Calculated properties

r²SCAN predicts that orthorhombic MgSc3Si [Cmce, orthorhombic] (remark: the magnetic order is undecided) has a magnetic moment of 1.41 μB/formula unit.
r²SCAN+U gives Li3Ni2SbO6 [C2/m] a magnetic moment of 0.00 μB/formula unit.